Computed values

Compound, Space group, System, Theory, Remark, Result
Mg3WN4, Pmn21, "N vacancy, site 2a at 0 0.14 0.6", HSE06, further charges may be stable, trap level Et − Ev (+/2+) 0.57 eV; trap depth Ec − Et (+/2+) 4.26 eV; trap level Et − Ev (0/+) 3.24 eV; trap depth Ec − Et (0/+) 1.59 eV; trap level Et − Ev (-/0) 3.85 eV; trap depth Ec − Et (-/0) 0.97 eV
NiRhCu4, No. 123, -, r2SCAN, -, real part of the dielectric function at 633 nm -11; imaginary permittivity ε″ at 633 nm 19
La8P2Te4SeS, No. 12, -, PBEsol, -, bulk modulus B0 70 GPa
ScS (100) (Fm-3m)/Cs2S3 (010) (Cmc21), -, -, r2SCAN+rVV10, this method failed a lab check: work of separation, W_sep 0.64 J m⁻²
Zr4NbC5, I4/mmm, -, r2SCAN, -, mean atomic volume 13 Å³ per atom
AgScSe2, No. 164, electrons in the conduction band, r2SCAN+SOC, "The undoped crystal's own electrons and holes change the coefficient by 10 μV/K or more up to 10¹⁸ per cm³ at 900 K, and the second set's often at heavier doping and lower temperature too. Those values hang on the gap, and on giving electrons and holes the same relaxation time. r2SCAN usually makes a gap too narrow. HSE06 gives these bands a gap of 1.38 eV", "S (300 K, doping 1e+18 cm⁻³) -550 uV/K; S (300 K, doping 1e+19 cm⁻³) -354 uV/K; S (300 K, doping 1e+20 cm⁻³) -172 uV/K; S (300 K, doping 1e+21 cm⁻³) -61 uV/K"
Ca2NbPt3Ge4, No. 115, -, r2SCAN, -, shear modulus of elasticity 33.2 GPa; elastic modulus (E) 91.1 GPa; Poisson's ratio σ 0.37; calculated density 9.10 g/cc; B 118 GPa; universal anisotropy 0.18
stannite-type CuZn2InSe4, -, "Sn(In), at the defect's most favorable μ limit", r2SCAN with HSE06 band edges, -, "formation energy (charge +1, Fermi level at VBM) -0.36 eV; formation energy (charge 0, Fermi level at VBM) 0.85 eV; formation energy (charge -1, Fermi level at VBM) 2.41 eV"
Zr5TiIn4, P4/mmm, -, r2SCAN, "metallic, and in good metals electrons carry most of the heat", "Pugh's ratio B/G 2.29; longitudinal sound velocity vL 4.63 km/s; transverse sound velocity 2.43 km/s; Debye velocity 2.72 km/s; Debye temperature TD 290 K; κL,min 0.68 W/(m K)"
LaNi2Zn, No. 166, -, r2SCAN, -, L* (CIELAB colour) 81; a* coordinate in CIELAB color space -3; CIELAB b* 6; chroma (C*ab) 7
TiNiCuSi2, No. 119, in the ZrNiCuSi2 lattice, PBEsol, -, lowest optical phonon frequency at Γ (imaginary shown as negative) 146.8 cm⁻¹
MnGa2TeS3, No. 1, -, r2SCAN, -, energy above the convex hull 34 meV atom⁻¹; E_coh 3.65 eV/atom; calculated density 4.07 g/cc; SOC-corrected formation energy -0.781 eV/atom
Ag3CuSe2, No. 214, -, r2SCAN, -, average Bader charge of Ag 0.30 e; average Bader charge of Cu 0.30 e; average Bader charge of Se -0.60 e
MnFeIn, No. 62, -, PBEsol, -, DOS near EF (about ±0.4 eV) 0.677 states/eV per atom; spin polarisation near the Fermi level -31.65 %; maximum atom-resolved spin moment 3.171 μ_B
Ba3CmSe7, No. 44, -, r2SCAN+rVV10, -, nearest-neighbour Se–Se distance 2.36 Å; minimum Cm–Se interatomic distance 2.94 Å; dNN(Ba–Se) 3.26 Å
Cs2NaLiTeSe, I212121, -, LDA, -, ΔEf -1.1 eV/atom
MgNiCuZn, No. 216, -, LDA, -, bulk modulus B0 139 GPa
Hf3N, R-3c, -, r2SCAN, -, average QTAIM atomic volume of Hf 19.2 Å³; average QTAIM atomic volume of N 11.6 Å³
Tl2TiS3, No. 11, -, r2SCAN+rVV10, -, mean atomic volume 23 Å³ per atom
Mg0.244Zn0.756Se, No. 216, random mixed crystal, r2SCAN+rVV10, -, heat of mixing 10.4 meV atom⁻¹; ΔH_mix/[x(1 − x)] 0.113 eV per shared site; calculated density 4.79 g/cc; volume in excess of the Vegard's law prediction 0.0 %
LaIrPdSb2, No. 129, -, r2SCAN, -, average Bader charge of La 1.62 e; average Bader charge of Ir -1.29 e; average Bader charge of Pd -0.62 e; average Bader charge of Sb 0.14 e
Ca4ZrPd5, No. 123, -, r2SCAN, -, ΔEf -0.7 eV/atom
SrLa2Se4, I-42d, -, r2SCAN and r2SCAN+rVV10, signs depend on the cell's orientation, ionic Pockels coefficient r41 -0.50 pm/V; ionic Pockels coefficient r63 0.08 pm/V
CeInOSe2, No. 129, -, r2SCAN, -, Ce 5d PDOS at EF (states/eV/Ce atom) 0.053; Ce 4f PDOS at EF (states/eV/Ce atom) 2.36; In 5s PDOS at EF (states/eV/In atom) 0.25; In 5p PDOS at EF (states/eV/In atom) 0.039; O 2p PDOS at EF (states/eV/O atom) 0.064; Se 4p PDOS at EF (states/eV/Se atom) 0.15